* rhombohedral nickel(II) oxide (NiO) (R-3m, No. 166): DFT-PBEsol volume of the unit cell (hexagonal axes, 6 atoms) 52.46 Å³
* orthorhombic CaMgSe2 (Cmcm, No. 63): DFT-PBEsol volume of the unit cell (16 atoms) 399.0 Å³